DFT results

- Mo3Mn8Si8 [Pnma]: DFT (r2SCAN) states at the Fermi level per eV per atom of its element (Mo 4d) 0.62, states at the Fermi level per eV per atom of its element (Mn 3d) 0.48, states at the Fermi level per eV per atom of its element (Si 3p) 0.092
- MgNbRu2 [P4/mmm]: DFT (r2SCAN) states at the Fermi level per eV per atom of its element (Nb 4d) 0.35, states at the Fermi level per eV per atom of its element (Ru 4d) 0.71
- Rb2RhBr2Cl4 [I4/mmm]: r²SCAN+rVV10 states at the Fermi level per eV per atom of its element (Rh 4d) 2.24, states at the Fermi level per eV per atom of its element (Br 4p) 0.77, states at the Fermi level per eV per atom of its element (Cl 3p) 0.26
- SrGa2Ge [Pnma]: DFT (r2SCAN) states at the Fermi level per eV per atom of its element (Sr 4d) 0.24, states at the Fermi level per eV per atom of its element (Ga 4s) 0.033, states at the Fermi level per eV per atom of its element (Ga 4p) 0.20, states at the Fermi level per eV per atom of its element (Ge 4s) 0.061, states at the Fermi level per eV per atom of its element (Ge 4p) 0.17
- ScNbPt6 [P4/mmm]: DFT (r2SCAN) states at the Fermi level per eV per atom of its element (Sc 3d) 0.030, states at the Fermi level per eV per atom of its element (Nb 4d) 0.65, states at the Fermi level per eV per atom of its element (Pt 5d) 0.079
- Y2IrGeSi [C2/m]: DFT (r2SCAN) states at the Fermi level per eV per atom of its element (Y 4d) 0.53, states at the Fermi level per eV per atom of its element (Ir 5d) 0.40, states at the Fermi level per eV per atom of its element (Ge 4s) 0.014, states at the Fermi level per eV per atom of its element (Ge 4p) 0.18, states at the Fermi level per eV per atom of its element (Si 3p) 0.21
- Sr2Ir3O9 [I23]: DFT (r2SCAN) states at the Fermi level per eV per atom of its element (Sr 4d) 0.016, states at the Fermi level per eV per atom of its element (Ir 5d) 0.31, states at the Fermi level per eV per atom of its element (O 2p) 0.086
- ZrPd6Si4 [P-6m2]: DFT (r2SCAN) states at the Fermi level per eV per atom of its element (Zr 4d) 1.58, states at the Fermi level per eV per atom of its element (Pd 4d) 0.28, states at the Fermi level per eV per atom of its element (Si 3p) 0.37
- YIr4Si2 [P42/mnm]: DFT (r2SCAN) states at the Fermi level per eV per atom of its element (Y 4d) 0.18, states at the Fermi level per eV per atom of its element (Ir 5d) 0.61, states at the Fermi level per eV per atom of its element (Si 3p) 0.13
- Rh2GeSb [P21/m]: DFT (r2SCAN) states at the Fermi level per eV per atom of its element (Rh 4d) 0.18, states at the Fermi level per eV per atom of its element (Ge 4s) 0.018, states at the Fermi level per eV per atom of its element (Ge 4p) 0.12, states at the Fermi level per eV per atom of its element (Sb 5s) 0.029, states at the Fermi level per eV per atom of its element (Sb 5p) 0.13
- Ag3Al7 [P-1]: DFT (r2SCAN) states at the Fermi level per eV per atom of its element (Ag 4d) 0.063, states at the Fermi level per eV per atom of its element (Al 3p) 0.25
- La3ScSe4 [Cmmm]: r²SCAN+rVV10 states at the Fermi level per eV per atom of its element (La 5d) 0.81, states at the Fermi level per eV per atom of its element (La 4f) 0.21, states at the Fermi level per eV per atom of its element (Sc 3d) 1.16, states at the Fermi level per eV per atom of its element (Se 4p) 0.067
- Ba3Cu2Ga9 [Immm]: DFT (r2SCAN) states at the Fermi level per eV per atom of its element (Ba 5d) 0.43, states at the Fermi level per eV per atom of its element (Cu 3d) 0.10, states at the Fermi level per eV per atom of its element (Ga 4s) 0.059, states at the Fermi level per eV per atom of its element (Ga 4p) 0.27
- SrLa2Rh4As4 [Pmmm]: DFT (r2SCAN) states at the Fermi level per eV per atom of its element (Sr 4d) 0.27, states at the Fermi level per eV per atom of its element (La 5d) 0.35, states at the Fermi level per eV per atom of its element (La 4f) 0.068, states at the Fermi level per eV per atom of its element (Rh 4d) 0.52, states at the Fermi level per eV per atom of its element (As 4s) 0.015, states at the Fermi level per eV per atom of its element (As 4p) 0.34
- Zr4Ta2Ga3C3 [C2/c]: DFT (r2SCAN) states at the Fermi level per eV per atom of its element (Zr 4d) 0.47, states at the Fermi level per eV per atom of its element (Ta 5d) 0.48, states at the Fermi level per eV per atom of its element (Ga 4s) 0.013, states at the Fermi level per eV per atom of its element (Ga 4p) 0.14, states at the Fermi level per eV per atom of its element (C 2p) 0.036
- Y2Ga3Si2 [C2/m]: DFT (r2SCAN) states at the Fermi level per eV per atom of its element (Y 4d) 0.38, states at the Fermi level per eV per atom of its element (Ga 4s) 0.049, states at the Fermi level per eV per atom of its element (Ga 4p) 0.15, states at the Fermi level per eV per atom of its element (Si 3p) 0.14
- ScCuZn [P-6m2]: DFT (r2SCAN) states at the Fermi level per eV per atom of its element (Sc 3d) 0.90, states at the Fermi level per eV per atom of its element (Cu 3d) 0.083, states at the Fermi level per eV per atom of its element (Zn 3d) 0.010
- VMn6Al5 [Immm]: DFT (r2SCAN) states at the Fermi level per eV per atom of its element (V 3d) 0.46, states at the Fermi level per eV per atom of its element (Mn 3d) 0.70, states at the Fermi level per eV per atom of its element (Al 3p) 0.19
- Co2AlB2 [P4/mbm]: DFT (r2SCAN) states at the Fermi level per eV per atom of its element (Co 3d) 0.59, states at the Fermi level per eV per atom of its element (Al 3p) 0.093, states at the Fermi level per eV per atom of its element (B 2p) 0.13
- Y3Mg2In4 [C2/m]: DFT (r2SCAN) states at the Fermi level per eV per atom of its element (Y 4d) 0.94, states at the Fermi level per eV per atom of its element (In 5s) 0.016, states at the Fermi level per eV per atom of its element (In 5p) 0.31
- La3As2 [R-3m]: r²SCAN+rVV10 states at the Fermi level per eV per atom of its element (La 5d) 0.41, states at the Fermi level per eV per atom of its element (La 4f) 0.048, states at the Fermi level per eV per atom of its element (As 4s) 0.006, states at the Fermi level per eV per atom of its element (As 4p) 0.054
- Zr3Pd7Si4 [C2/m]: DFT (r2SCAN) states at the Fermi level per eV per atom of its element (Zr 4d) 0.88, states at the Fermi level per eV per atom of its element (Pd 4d) 0.28, states at the Fermi level per eV per atom of its element (Si 3p) 0.37
- Th2Cr2C3 [C2/m]: DFT (r2SCAN) states at the Fermi level per eV per atom of its element (Th 6d) 0.34, states at the Fermi level per eV per atom of its element (Th 5f) 0.18, states at the Fermi level per eV per atom of its element (Cr 3d) 0.75, states at the Fermi level per eV per atom of its element (C 2p) 0.12
- Mg2Rh3Sb [Cmmm]: DFT (r2SCAN) states at the Fermi level per eV per atom of its element (Rh 4d) 0.56, states at the Fermi level per eV per atom of its element (Sb 5s) 0.029, states at the Fermi level per eV per atom of its element (Sb 5p) 0.35
- MgPdGa3 [P21/c]: DFT (r2SCAN) states at the Fermi level per eV per atom of its element (Pd 4d) 0.17, states at the Fermi level per eV per atom of its element (Ga 4s) 0.10, states at the Fermi level per eV per atom of its element (Ga 4p) 0.28
- ordered ZnGa4.5Al0.5 [P4/mmm]: DFT (r2SCAN) states at the Fermi level per eV per atom of its element (Zn 3d) 0.012, states at the Fermi level per eV per atom of its element (Ga 4s) 0.11, states at the Fermi level per eV per atom of its element (Ga 4p) 0.30, states at the Fermi level per eV per atom of its element (Al 3p) 0.29
- Hf4RuIr3 [I4/mmm]: DFT (r2SCAN) states at the Fermi level per eV per atom of its element (Hf 5d) 0.42, states at the Fermi level per eV per atom of its element (Ru 4d) 0.47, states at the Fermi level per eV per atom of its element (Ir 5d) 0.38
- FeCu4 [R-3m]: DFT (r2SCAN) states at the Fermi level per eV per atom of its element (Fe 3d) 0.90, states at the Fermi level per eV per atom of its element (Cu 3d) 0.11
- TiGeSi [Fdd2]: DFT (r2SCAN) states at the Fermi level per eV per atom of its element (Ti 3d) 0.75, states at the Fermi level per eV per atom of its element (Ge 4s) 0.014, states at the Fermi level per eV per atom of its element (Ge 4p) 0.13, states at the Fermi level per eV per atom of its element (Si 3p) 0.13
- ScCr2S4 [Imma]: DFT (r2SCAN) states at the Fermi level per eV per atom of its element (Sc 3d) 0.38, states at the Fermi level per eV per atom of its element (Cr 3d) 0.66, states at the Fermi level per eV per atom of its element (S 3p) 0.15
- LaRh2SnSb [P4/nmm]: DFT (r2SCAN) states at the Fermi level per eV per atom of its element (La 5d) 0.62, states at the Fermi level per eV per atom of its element (La 4f) 0.068, states at the Fermi level per eV per atom of its element (Rh 4d) 0.54, states at the Fermi level per eV per atom of its element (Sn 5s) 0.022, states at the Fermi level per eV per atom of its element (Sn 5p) 0.32, states at the Fermi level per eV per atom of its element (Sb 5s) 0.020
- V4SiC2 [Cmcm]: DFT (r2SCAN) states at the Fermi level per eV per atom of its element (V 3d) 0.85, states at the Fermi level per eV per atom of its element (Si 3p) 0.071, states at the Fermi level per eV per atom of its element (C 2p) 0.051